DFT results

## CoRhIn2O8 (space group P-1)
HISS results
unit-cell volume (12 atoms): 130.5 Å³

## TaMoCo2 (space group Cmmm)
PET-OMAD-S (machine-learned potential) results
unit-cell volume (8 atoms): 104.6 Å³

## Cu6GeGa (space group Pmm2)
DFT-PBE results
unit-cell volume: 103.3 Å³
number of formula units Z: 1

## LaYO2Te (space group P4/nmm)
DFT-r2SCAN results
unit-cell volume (Z = 2): 208.1 Å³